compound	symmetry	functional	result
Sn3TeSe6	P21/m	r2SCAN+rVV10	Fermi-level DOS projected onto Sn 5s orbitals (per eV per Sn atom) 0.007; Fermi-level DOS projected onto Sn 5p orbitals (per eV per Sn atom) 0.002; Fermi-level DOS projected onto Te 5s orbitals (per eV per Te atom) 0.001; Fermi-level DOS projected onto Te 5p orbitals (per eV per Te atom) 0.005; Fermi-level DOS projected onto Se 4p orbitals (per eV per Se atom) 0.009
orthorhombic LaPd2In5 intermetallic	Immm	DFT (r2SCAN)	Fermi-level DOS projected onto La 5d orbitals (per eV per La atom) 0.59; Fermi-level DOS projected onto La 4f orbitals (per eV per La atom) 0.13; Fermi-level DOS projected onto Pd 4d orbitals (per eV per Pd atom) 0.19; Fermi-level DOS projected onto In 5s orbitals (per eV per In atom) 0.070; Fermi-level DOS projected onto In 5p orbitals (per eV per In atom) 0.25